Simulation summary

Task: estimate the r2SCAN+rVV10 result for CoTiTe$_2$ [Cmce, No. 64].
Answer: DOS(E$_F$) (with SOC) 0.20 per eV per atom

Q: What does DFT (r2SCAN) give for Hf$_2$ZnGe$_2$ [C2/m, No. 12]?
A: The DOS(E$_F$) (with SOC) is 0.17 per eV per atom.